tetragonal lanthanum tin oxide (La3SnO2) (I4/mmm), (001) surface plane, O-terminated, with 2 La beneath and, on the other side, LaSn-terminated, with O beneath; r2SCAN; mean surface excess energy per unit area 0.79 J/m2; isotropic part of the mean tensile surface stress 0.6 N/m
tetragonal holmium nickel boride (HoNiB4) (I4/mmm), (110) surface plane, terminated by half a plane of B, with B and Ho beneath and, on the other side, terminated by half a plane of B, with Ni beneath; r2SCAN; mean surface excess energy per unit area 2.54 J/m2; isotropic part of the mean tensile surface stress 2.2 N/m
monoclinic uranium chromium phosphide (UCr5P3) (P21/m), (001) surface plane, terminated by 2 Cr, with P beneath and, on the other side, U-terminated, with Cr beneath; r2SCAN; mean surface excess energy per unit area 1.64 J/m2; isotropic part of the mean tensile surface stress -0.9 N/m
SrIrIn6 (Pmma), (100) surface, ending in 2 In over In and, on the other side, ending in In over SrIrIn2; r2SCAN; mean surface excess energy per unit area 0.80 J/m2; isotropic part of the mean tensile surface stress 0.3 N/m
orthorhombic potassium vanadium oxide (KV4O10) (Cmcm), (010) surface plane, terminated by 2 O, with KO2 beneath and, on the other side, terminated by 2 O, with 2 V and 2 O beneath; r2SCAN; mean surface excess energy per unit area 0.72 J/m2; isotropic part of the mean tensile surface stress 0.8 N/m
rhombohedral scandium aluminum oxide (Sc3AlO6) (R-3), (10-11) surface plane, terminated by half a plane of Sc, with O and O beneath and, on the other side, terminated by half a plane of Sc, with O and ScO2 beneath; r2SCAN; mean surface excess energy per unit area 1.68 J/m2; filled surface-state level above Ev 0.81 eV; energy of the lowest unoccupied surface state below the CBM 0.50 eV; isotropic part of the mean tensile surface stress 1.7 N/m
skutterudite CeP12Ru4, (211) surface plane, terminated by half a plane of P, with P and CeRu2 beneath and, on the other side, terminated by half a plane of P, with P, P, P and Ru2P2 beneath; r2SCAN; mean surface excess energy per unit area 1.81 J/m2; isotropic part of the mean tensile surface stress 0.1 N/m
tetragonal cobalt germanide (Co8Ge) (I4/mmm), (100) surface plane, Co2Ge-terminated, with Co beneath and, on the other side, Co-terminated, with 2 Co beneath; r2SCAN; mean surface excess energy per unit area 2.21 J/m2; isotropic part of the mean tensile surface stress 2.1 N/m